Calculated properties

compound & space group & method & result \\
\hline
Y2Rh5P2 & P4/mmm & DFT-r2SCAN & states at the Fermi level 0.36 per eV per atom \\
BaCa$_{4}$Au$_{2}$ & P2$_{1}$/m, monoclinic & DFT-r2SCAN & states at the Fermi level per eV per atom of its element (Ba 5d) 1.32; states at the Fermi level per eV per atom of its element (Ca 3d) 0.63; states at the Fermi level per eV per atom of its element (Au 5d) 0.046 \\